Tl4CdSb4Te (R3m) by vdW-DF2 => unit-cell volume (hexagonal axes, Z = 3) 1292 Å³
pyrochlore-type scandium disilicate by vdW-DF => unit-cell volume (Z = 8) 845.7 Å³